crystal & symmetry & system & method & remark & result \\
\hline
orthorhombic Cu2SiSeS2 & Imm2 & - & HSE06+SOC & - & intrinsic Seebeck coefficient at 600 K with DOS scattering -704 μV K⁻¹; intrinsic Seebeck coefficient at 900 K with DOS scattering -473 μV K⁻¹ \\
tetragonal NbMo2Mn2C & P4_12_12 & - & r²SCAN & - & magnetic moment per atom 0.00 μB/atom \\
rhombohedral Ba3Y(BO3)3 & R-3 & at 600 K & r²SCAN & - & frequency at which the normalised accumulated lattice thermal conductivity for 100 nm crystallites reaches 50% 46 cm⁻¹; frequency at which the normalised accumulated lattice thermal conductivity for 100 nm crystallites reaches 90% 172 cm⁻¹ \\
orthorhombic Ca3In2P4 & Pnnm & - & r²SCAN & - & E above hull 0.0 meV/atom; cohesive energy per atom 3.75 eV per atom; D_calc 3.64 g/cm3 \\
orthorhombic Gd2Rh2Pb & Cmmm & - & r²SCAN & - & DOS at EF with SOC 0.64 per eV per atom \\
rhombohedral Li4Sc3AlSe8 & R-3m & - & r2SCAN+SOC & - & Eg (r2SCAN+SOC) 1.09 eV \\
orthorhombic KPd2In3 & Cmcm & - & r2SCAN with the coupling to phonons & - & Sommerfeld constant from r2SCAN with any spin-orbit coupling correction included 8.03 mJ/(mol K²) \\
tetragonal Pd7AuGe2 & I4/mmm & - & r²SCAN & - & Vzz at the Ge nucleus -0.20 ×10²¹ V/m²; quadrupole asymmetry parameter for germanium 0.00; Ge quadrupolar coupling constant CQ (absolute value) 0.932 MHz; max. NQR freq. (Ge) 0.155 MHz \\
trigonal SrSbBiO6 & P312 & -1.5% uniaxial strain along [11-20] & GGA-PBEsol & - & lowest Γ-point phonon frequency excluding acoustic modes (imaginary reported as negative) 104.4 cm⁻¹; one-third of the trace of the high-frequency dielectric tensor 4.005; mean long-wavelength refractive index 2.001 \\
Na3OCl(100) [Pm-3m] deposited on Si2CN4(100) [Aea2] & - & - & r2SCAN+rVV10 & - & work per unit area to separate the interface into two free surfaces 2.25 J/m2; shortest distance across the interface 1.61 Å; interface dipole -1.98 eV \\
MgGa4O7 & C2/c & N on O's site, site 8f at 0.2 0.44 0.06 & r2SCAN with HSE06 band edges & further charges may be stable & number of unpaired electrons in the 0 charge state 1; number of unpaired electrons in the -1 charge state 0.00 \\
orthorhombic LiGaCl3 & Pnma & - & r²SCAN & - & Fröhlich α (electrons) 6.81; Fröhlich coupling constant α for holes 6.75; mean LO phonon frequency ωLO 35 meV \\